DFT results

hybrid DFT (HSE06) run on amorphous Al2MgO4, Zr_Al defect (remark: this method missed its lab check; a learned potential made the glass; only 3 of 6 sites gave a value) finished: σ[ε_vert(-1→0) − E_VBM] over sites = 0.30 eV